Simulation summary

When LaLu<sub>2</sub>NbO<sub>7</sub> in Cmcm, No. 63 is calculated with BLYP, the calculated E<sub>g</sub> is 2.92 eV.